At the HISS+SOC level, AgZr3 [P-6m2] shows a unit cell volume (4 atoms) of 89.25 Å³.

According to MEAM (force field), MoPd3 [#139] has a unit cell volume of 118.8 Å³ and a number of atoms in the cell of 8.

According to hybrid DFT (HSE06), Ba4Zn6TlGaSn8 [#121] has a unit cell volume of 1072 Å³ and a number of formula units Z of 2.

At the hybrid DFT (HSE06) level, ScCu2Al3 [#191] shows a unit cell volume of 94.84 Å³ and a number of formula units Z of 1.